Calculated properties

crystal & space group & system & method & remark & E$_{b}$ of one added H atom [eV] & V(host + one H atom) − V(host) [Å3] & total magnetic moment of the cell with one extra H atom relative to the pristine cell [μB] \\
\hline
orthorhombic Nd$_{3}$SbTe$_{2}$ & Immm, #71 & H at an interstitial site & r2SCAN+rVV10 & 4f moments left out & -0.19 & 5.9 & 0.00 \\